DFT results

When TbBi2O4Br in P4/mmm is calculated with r2SCAN meta-GGA, the vibrational entropy (50 K) is 28.8 J/(mol K), the vibrational entropy (100 K) is 80.8 J/(mol K), the vibrational entropy (200 K) is 165.6 J/(mol K), the vibrational entropy (298 K) is 229.6 J/(mol K), the vibrational entropy (600 K) is 357.6 J/(mol K) and the vibrational entropy (1000 K) is 456.8 J/(mol K).
We ran r2SCAN meta-GGA on CaYRh2Zn in Imm2 and found that its vibrational entropy (50 K) is 23.0 J/(mol K), its vibrational entropy (100 K) is 71.5 J/(mol K), its vibrational entropy (200 K) is 144.0 J/(mol K), its vibrational entropy (298 K) is 191.0 J/(mol K), its vibrational entropy (600 K) is 276.5 J/(mol K) and its vibrational entropy (1000 K) is 339.5 J/(mol K).
When MnSnGeO6 in P42nm is calculated with r²SCAN+U, the vibrational entropy (50 K) is 3.6 J/(mol K), the vibrational entropy (100 K) is 23.4 J/(mol K), the vibrational entropy (200 K) is 79.2 J/(mol K), the vibrational entropy (298 K) is 135.0 J/(mol K), the vibrational entropy (600 K) is 263.7 J/(mol K) and the vibrational entropy (1000 K) is 371.7 J/(mol K).
We ran r2SCAN meta-GGA on CaZnAsF in P4/nmm and found that its vibrational entropy (50 K) is 11.2 J/(mol K), its vibrational entropy (100 K) is 40.0 J/(mol K), its vibrational entropy (200 K) is 90.8 J/(mol K), its vibrational entropy (298 K) is 126.8 J/(mol K), its vibrational entropy (600 K) is 193.6 J/(mol K) and its vibrational entropy (1000 K) is 244.0 J/(mol K).
When EuOs2P2 in I4/mmm is calculated with r2SCAN meta-GGA, the vibrational entropy (50 K) is 24.0 J/(mol K), the vibrational entropy (100 K) is 61.0 J/(mol K), the vibrational entropy (200 K) is 119.5 J/(mol K), the vibrational entropy (298 K) is 162.0 J/(mol K), the vibrational entropy (600 K) is 244.5 J/(mol K) and the vibrational entropy (1000 K) is 307.0 J/(mol K).
When ordered Ba0.5Sr0.5S in R-3m is calculated with r²SCAN+rVV10, the vibrational entropy (50 K) is 8.2 J/(mol K), the vibrational entropy (100 K) is 26.0 J/(mol K), the vibrational entropy (200 K) is 54.0 J/(mol K), the vibrational entropy (298 K) is 72.6 J/(mol K), the vibrational entropy (600 K) is 106.6 J/(mol K) and the vibrational entropy (1000 K) is 132.0 J/(mol K).
When La6O8Se in R-3 is calculated with r2SCAN meta-GGA, the vibrational entropy (50 K) is 44 J/(mol K), the vibrational entropy (100 K) is 132 J/(mol K), the vibrational entropy (200 K) is 297 J/(mol K), the vibrational entropy (298 K) is 420 J/(mol K), the vibrational entropy (600 K) is 664 J/(mol K) and the vibrational entropy (1000 K) is 850 J/(mol K).
We ran r2SCAN meta-GGA on RbCON4H in P-1 and found that its vibrational entropy (50 K) is 27.2 J/(mol K), its vibrational entropy (100 K) is 64.0 J/(mol K), its vibrational entropy (200 K) is 115.2 J/(mol K), its vibrational entropy (298 K) is 152.8 J/(mol K), its vibrational entropy (600 K) is 240.0 J/(mol K) and its vibrational entropy (1000 K) is 322.4 J/(mol K).
When barium diselenite (BaSe2O5) in P21/c is calculated with r2SCAN meta-GGA, the vibrational entropy (50 K) is 26.4 J/(mol K), the vibrational entropy (100 K) is 73.6 J/(mol K), the vibrational entropy (200 K) is 151.2 J/(mol K), the vibrational entropy (298 K) is 209.6 J/(mol K), the vibrational entropy (600 K) is 330.4 J/(mol K) and the vibrational entropy (1000 K) is 428.0 J/(mol K).
When PtN2Se2 in C2/m is calculated with r²SCAN+rVV10, the vibrational entropy (50 K) is 29.0 J/(mol K), the vibrational entropy (100 K) is 74.5 J/(mol K), the vibrational entropy (200 K) is 141.0 J/(mol K), the vibrational entropy (298 K) is 185.0 J/(mol K), the vibrational entropy (600 K) is 264.5 J/(mol K) and the vibrational entropy (1000 K) is 324.5 J/(mol K).
When CdIn4I6 in P4/mnc is calculated with r²SCAN+rVV10, the vibrational entropy (50 K) is 187 J/(mol K), the vibrational entropy (100 K) is 351 J/(mol K), the vibrational entropy (200 K) is 534 J/(mol K), the vibrational entropy (298 K) is 642 J/(mol K), the vibrational entropy (600 K) is 833 J/(mol K) and the vibrational entropy (1000 K) is 974 J/(mol K).
When AgInSnSe4 in I-4 is calculated with r²SCAN+rVV10, the vibrational entropy (50 K) is 56.7 J/(mol K), the vibrational entropy (100 K) is 128.1 J/(mol K), the vibrational entropy (200 K) is 228.9 J/(mol K), the vibrational entropy (298 K) is 294.7 J/(mol K), the vibrational entropy (600 K) is 413.7 J/(mol K) and the vibrational entropy (1000 K) is 502.6 J/(mol K).
We ran r²SCAN+U on KTl2UI6 in R3 and found that its vibrational entropy (50 K) is 198 J/(mol K), its vibrational entropy (100 K) is 346 J/(mol K), its vibrational entropy (200 K) is 512 J/(mol K), its vibrational entropy (298 K) is 610 J/(mol K), its vibrational entropy (600 K) is 784 J/(mol K) and its vibrational entropy (1000 K) is 911 J/(mol K).
We ran r2SCAN meta-GGA on Sc2(TeO3)3 in P63/m and found that its vibrational entropy (50 K) is 36 J/(mol K), its vibrational entropy (100 K) is 99 J/(mol K), its vibrational entropy (200 K) is 221 J/(mol K), its vibrational entropy (298 K) is 319 J/(mol K), its vibrational entropy (600 K) is 529 J/(mol K) and its vibrational entropy (1000 K) is 699 J/(mol K).
When ZnAl2O4 (Fd-3m) is measured, the standard entropy is 87 J/(mol K) (cubic, 298 K). We ran r2SCAN meta-GGA on ZnAl2O4 spinel in Fd-3m and found that its vibrational entropy (50 K) is 2.1 J/(mol K), its vibrational entropy (100 K) is 13.3 J/(mol K), its vibrational entropy (200 K) is 50.4 J/(mol K), its vibrational entropy (298 K) is 90.3 J/(mol K), its vibrational entropy (600 K) is 188.3 J/(mol K) and its vibrational entropy (1000 K) is 271.6 J/(mol K).
We ran r2SCAN meta-GGA on Zn4Be3Si3O12S in P-43n and found that its vibrational entropy (50 K) is 16 J/(mol K), its vibrational entropy (100 K) is 76 J/(mol K), its vibrational entropy (200 K) is 214 J/(mol K), its vibrational entropy (298 K) is 343 J/(mol K), its vibrational entropy (600 K) is 651 J/(mol K) and its vibrational entropy (1000 K) is 918 J/(mol K).
We ran r2SCAN meta-GGA on AgGa3As2Se2 in P-4m2 and found that its vibrational entropy (50 K) is 44.8 J/(mol K), its vibrational entropy (100 K) is 112.8 J/(mol K), its vibrational entropy (200 K) is 220.8 J/(mol K), its vibrational entropy (298 K) is 293.6 J/(mol K), its vibrational entropy (600 K) is 428.8 J/(mol K) and its vibrational entropy (1000 K) is 529.6 J/(mol K).
We ran r2SCAN meta-GGA on C14 WFe2 and found that its vibrational entropy (50 K) is 6.0 J/(mol K), its vibrational entropy (100 K) is 24.6 J/(mol K), its vibrational entropy (200 K) is 60.3 J/(mol K), its vibrational entropy (298 K) is 86.1 J/(mol K), its vibrational entropy (600 K) is 135.9 J/(mol K) and its vibrational entropy (1000 K) is 173.4 J/(mol K).
When ScV3O9 in C2/c is calculated with r2SCAN meta-GGA, the vibrational entropy (50 K) is 30 J/(mol K), the vibrational entropy (100 K) is 83 J/(mol K), the vibrational entropy (200 K) is 186 J/(mol K), the vibrational entropy (298 K) is 272 J/(mol K), the vibrational entropy (600 K) is 458 J/(mol K) and the vibrational entropy (1000 K) is 611 J/(mol K).
When MgMn2WO6 in P21/c is calculated with r²SCAN+U, the vibrational entropy (50 K) is 14 J/(mol K), the vibrational entropy (100 K) is 52 J/(mol K), the vibrational entropy (200 K) is 134 J/(mol K), the vibrational entropy (298 K) is 204 J/(mol K), the vibrational entropy (600 K) is 355 J/(mol K) and the vibrational entropy (1000 K) is 477 J/(mol K).
We ran r2SCAN meta-GGA on gadolinium oxyorthosilicate (Gd2SiO5) in C2/c and found that its vibrational entropy (50 K) is 13.6 J/(mol K), its vibrational entropy (100 K) is 45.6 J/(mol K), its vibrational entropy (200 K) is 108.8 J/(mol K), its vibrational entropy (298 K) is 162.4 J/(mol K), its vibrational entropy (600 K) is 277.6 J/(mol K) and its vibrational entropy (1000 K) is 373.6 J/(mol K).
We ran r2SCAN meta-GGA on FeCo3 in P4/mmm and found that its vibrational entropy (50 K) is 3.6 J/(mol K), its vibrational entropy (100 K) is 22.8 J/(mol K), its vibrational entropy (200 K) is 68.4 J/(mol K), its vibrational entropy (298 K) is 103.2 J/(mol K), its vibrational entropy (600 K) is 169.2 J/(mol K) and its vibrational entropy (1000 K) is 219.6 J/(mol K).
When minyulite (KAl2(PO4)2(OH)·4H2O) is calculated with r²SCAN+rVV10, the vibrational entropy (50 K) is 16 J/(mol K), the vibrational entropy (100 K) is 73 J/(mol K), the vibrational entropy (200 K) is 202 J/(mol K), the vibrational entropy (298 K) is 327 J/(mol K), the vibrational entropy (600 K) is 624 J/(mol K) and the vibrational entropy (1000 K) is 896 J/(mol K).
When CaAgInF6 in P42nm is calculated with r2SCAN meta-GGA, the vibrational entropy (50 K) is 37.8 J/(mol K), the vibrational entropy (100 K) is 96.3 J/(mol K), the vibrational entropy (200 K) is 198.0 J/(mol K), the vibrational entropy (298 K) is 272.7 J/(mol K), the vibrational entropy (600 K) is 419.4 J/(mol K) and the vibrational entropy (1000 K) is 531.0 J/(mol K).